{"compound": "CrI2 (chromium diiodide)", "space_group": "#36", "method": "PBEsol+SOC", "net moment [μB/atom]": 1.3}
{"compound": "KMnF3 (potassium manganese trifluoride)", "space_group": "#74", "method": "r²SCAN+U", "net moment [μB/atom]": 0.0}
{"compound": "CuGdO2", "space_group": "#166", "method": "r2SCAN", "net moment [μB/atom]": 0.0}
{"compound": "Mg5VO6", "space_group": "C2/m", "method": "HSE06", "net moment [μB/atom]": 0.2}
{"compound": "NpAgSbS4", "space_group": "#74", "method": "r²SCAN+rVV10", "net moment [μB/atom]": 0.0}
{"compound": "Y2NF3", "space_group": "P-4m2", "method": "r2SCAN", "net moment [μB/atom]": 0.0}
{"compound": "GdCd4O(BO3)3", "space_group": "Cm", "method": "r²SCAN0", "remark": "in its own antiferromagnetic order", "net moment [μB/atom]": 0.0}
{"compound": "TiVIr2", "space_group": "Cmcm", "method": "r2SCAN", "net moment [μB/atom]": 0.0}
{"compound": "Np3Si", "space_group": "#139", "method": "r2SCAN", "net moment [μB/atom]": 0.0}
{"compound": "MnZnSi2O6", "space_group": "#14", "method": "r²SCAN+U", "remark": "the magnetic order is undecided", "net moment [μB/atom]": 0.0}
{"compound": "GeSCl2", "space_group": "Pna21", "method": "HSE06", "net moment [μB/atom]": 0.0}
{"compound": "BiPb2Eu", "space_group": "#123", "method": "r²SCAN+rVV10", "net moment [μB/atom]": 0.0}
{"compound": "Cu3BiO4", "space_group": "#223", "method": "r2SCAN", "net moment [μB/atom]": 0.0}
{"compound": "NpNa3O4", "space_group": "#69", "method": "HSE06+SOC", "net moment [μB/atom]": 0.2}
{"compound": "SrHCl", "space_group": "P4/nmm", "method": "r²SCAN+rVV10", "net moment [μB/atom]": 0.0}
{"compound": "SmRhBi", "space_group": "Pnma", "method": "r²SCAN+rVV10", "remark": "4f moments left out", "net moment [μB/atom]": 0.0}
{"compound": "MoGdN3", "space_group": "#63", "method": "rev-vdW-DF2+U", "net moment [μB/atom]": 1.4}
{"compound": "FeCoGe2O6", "space_group": "#15", "method": "r²SCAN+U", "net moment [μB/atom]": 0.0}
{"compound": "Ti3C2Se", "space_group": "#194", "method": "r2SCAN", "net moment [μB/atom]": 0.0}
{"compound": "Fe2Co2Ni3", "space_group": "C2/m", "method": "r2SCAN", "net moment [μB/atom]": 1.6}
{"compound": "PtPd4Hf9", "space_group": "#123", "method": "r2SCAN", "net moment [μB/atom]": 0.0}
{"compound": "In2Co2Si3", "space_group": "#129", "method": "r2SCAN", "remark": "the magnetic order is undecided", "net moment [μB/atom]": 0.1}
{"compound": "skutterudite Ru4CeP12", "method": "r2SCAN", "net moment [μB/atom]": 0.0}
{"compound": "In3O4", "space_group": "#147", "method": "r2SCAN", "net moment [μB/atom]": 0.0}
{"compound": "SnRhCoZr", "space_group": "#216", "method": "r2SCAN", "net moment [μB/atom]": 0.5}
{"compound": "BaSrAs", "space_group": "R-3m", "method": "vdW-DF-cx", "net moment [μB/atom]": 0.0}
{"compound": "PaI2Br2", "space_group": "#55", "method": "r²SCAN+rVV10", "net moment [μB/atom]": 0.2}
{"compound": "K2NiF4-type dirubidium manganese tetrafluoride", "method": "r²SCAN0", "net moment [μB/atom]": 0.7}
{"compound": "Sn4Ir3I2", "space_group": "#164", "method": "r2SCAN", "net moment [μB/atom]": 0.0}
{"compound": "eta-carbide Ni3Mo3C", "method": "r2SCAN", "remark": "the magnetic order is undecided", "net moment [μB/atom]": 0.1}
{"compound": "Ta14CsSi14N35", "space_group": "#174", "method": "r2SCAN", "remark": "the magnetic order is undecided", "net moment [μB/atom]": 0.1}
{"compound": "Ta4Ru5Ga", "space_group": "P4/mmm", "method": "r2SCAN", "net moment [μB/atom]": 0.1}